DFT results

the bands' velocities (r²SCAN, with PBEsol's spin-orbit correction) predicts that Sc5As2Te4 in P2/m (spin-orbit: if heavy) has a r2SCAN plasma energy including any spin-orbit correction of 2.23 eV.
the bands' velocities (r²SCAN, with PBEsol's spin-orbit correction) predicts that Tl3CdLi8 in Cm has a r2SCAN plasma energy including any spin-orbit correction of 4.68 eV.